Computed values

We ran DFT (r2SCAN) on Cr2SeS2 (Immm) and found that its Cr 3d orbital occupancy per atom is 4.7, its normalized first moment of the occupied Cr 3d projected density of states about the VBM is -2.51 eV, its Se 4p orbital occupancy per atom is 4.8, its normalized first moment of the occupied Se 4p projected density of states about the VBM is -2.55 eV, its S 3p orbital occupancy per atom is 4.6 and its normalized first moment of the occupied S 3p projected density of states about the VBM is -3.54 eV.
When BaSrPdGa (R3m) is calculated with r2SCAN+rVV10, the Ba 5p orbital occupancy per atom is 6.0, the Ba 5p-band center vs. E_F (occupied states) is -14.17 eV, the Pd 4d orbital occupancy per atom is 9.5, the Pd 4d-band center vs. E_F (occupied states) is -3.10 eV, the Ga 4s orbital occupancy per atom is 1.6 and the Ga 4s-band center vs. E_F (occupied states) is -6.10 eV.
We ran r2SCAN+rVV10 on CsPd2Bi (Pmmn) and found that its Bi 6p orbital occupancy per atom is 3.6 and its Bi 6p-band center vs. E_F (occupied states) is -2.90 eV.
We ran DFT (r2SCAN) on ScMg3Au2 (Pmc2_1) and found that its Sc 3d orbital occupancy per atom is 2.0, its Sc 3d-band center vs. E_F (occupied states) is -1.91 eV, its Au 5d orbital occupancy per atom is 9.7 and its Au 5d-band center vs. E_F (occupied states) is -5.27 eV.
When TlCeAuSe3 (Cmcm) is calculated with r2SCAN+rVV10, the Tl 6s orbital occupancy per atom is 1.9, the normalized first moment of the occupied Tl 6s projected density of states about the VBM is -4.55 eV, the Tl 6p orbital occupancy per atom is 1.0, the Ce 5d orbital occupancy per atom is 2.2, the Ce 4f orbital occupancy per atom is 1.1 and the normalized first moment of the occupied Ce 4f projected density of states about the VBM is -0.90 eV.
When ZrPdGa2 (Cmcm) is calculated with DFT (r2SCAN), the Ga 4p orbital occupancy per atom is 2.3 and the Ga 4p-band center vs. E_F (occupied states) is -3.62 eV.
We ran DFT (r2SCAN) on Lu5Pd2Sb (I4/mcm) and found that its Sb 5s orbital occupancy per atom is 1.4, its Sb 5s-band center vs. E_F (occupied states) is -10.20 eV, its Sb 5p orbital occupancy per atom is 3.8 and its Sb 5p-band center vs. E_F (occupied states) is -3.41 eV.
When SmCuSb2 (P4/nmm) is calculated with DFT (r2SCAN), the Sm 5d orbital occupancy per atom is 2.3, the Sm 5d-band center vs. E_F (occupied states) is -2.72 eV, the Cu 3d orbital occupancy per atom is 9.8, the Cu 3d-band center vs. E_F (occupied states) is -3.17 eV, the Sb 5s orbital occupancy per atom is 1.6 and the Sb 5s-band center vs. E_F (occupied states) is -9.62 eV.